Simulation summary

r2SCAN+rVV10 gives Cs2CuHg2O4 in P-1 a mass density of 6.39 g/cm3, a ΔE vs. competing phases of 41 meV/atom and an atomisation energy per atom of 2.98 eV atom⁻¹.
r2SCAN predicts that CaPd2Ge2 in I4/mmm has a mass density of 7.05 g/cm3, a ΔE vs. competing phases of -35 meV/atom, an atomisation energy per atom of 4.34 eV atom⁻¹ and a density of states at the Fermi level of 0.50 per eV per atom.
r2SCAN predicts that Be2Cu3Zr in P6/mmm has a mass density of 6.77 g/cm3, a ΔE vs. competing phases of 52 meV/atom, an atomisation energy per atom of 4.32 eV atom⁻¹ and a density of states at the Fermi level of 0.52 per eV per atom.
PBE predicts that Be2F7Y in Imma has a mass density of 1.49 g/cm3, a ΔE vs. competing phases of 64 meV/atom and an atomisation energy per atom of 5.51 eV atom⁻¹.
r2SCAN predicts that Ag7RbS4 in P4/n has a mass density of 6.25 g/cm3, a ΔE vs. competing phases of 18 meV/atom and an atomisation energy per atom of 3.04 eV atom⁻¹.
r2SCAN gives Ag6CdSb in Pmm2 a mass density of 9.81 g/cm3, a ΔE vs. competing phases of 33 meV/atom, an atomisation energy per atom of 2.60 eV atom⁻¹ and a density of states at the Fermi level of 0.28 per eV per atom.
vdW-DF3-opt2 predicts that ClI3Pb3Te in P-3m1 has a mass density of 6.39 g/cm3 and a ΔE vs. competing phases of 25 meV/atom.
r2SCAN gives V2AlB2 in Cmmm a mass density of 4.88 g/cm3, an atomisation energy per atom of 5.72 eV atom⁻¹ and a density of states at the Fermi level of 0.30 per eV per atom.